Formula, Symmetry, Functional, Energy above hull [meV/atom], Cohesive energy [eV/atom], States at Fermi level [per eV per atom], Unenhanced Sommerfeld coefficient [mJ/(mol K²)], Density [g/cm³], Formation energy with spin-orbit coupling [eV/atom]
La-Ag-Bi compound LaAgBi2, P4/nmm, r2SCAN+rVV10, 0.0, 3.82, 0.31, 2.88, 9.83, -0.690